Calculated properties

| compound | symmetry | method | remark | result |
|---|---|---|---|---|
| Cu2GeO3 | Cc | r2SCAN + SOC | The undoped crystal's own electrons and holes change the coefficient by 10 μV/K or more up to 10¹⁸ per cm³ at 300 K, up to 10²⁰ at 600 K and up to 10²¹ at 900 K, and the second set's often at heavier doping and lower temperature too. Those values, of which some even have their sign reversed, hang on the gap, and on giving electrons and holes the same relaxation time. r2SCAN usually makes a gap too narrow. HSE06 gives these bands a gap of 1.53 eV | Seebeck coefficient S of the undoped material at 300 K -392 μV/K; Seebeck coefficient S of the undoped material at 600 K -243 μV/K; Seebeck coefficient S of the undoped material at 900 K -200 μV/K |
| chalcopyrite cadmium silicon arsenide | - | HSE06 + SOC | - | Seebeck coefficient S of the undoped material at 900 K -512 μV/K |